Ba1 Bi1 O3 (space group R3) by PBEsol => computed band gap 1.6 eV
Sc3Rh2PdGa3 (space group P-62m) by vdW-DF2 => computed band gap 0.0 eV
In1 N3 Sn1 Zn1 (space group C222) by HSE06 => computed band gap 0.9 eV
In2Se3 (space group Imm2) by HSE06 => computed band gap 1.1 eV [experiment: In2Se3 (α): band gap = 1.35 eV]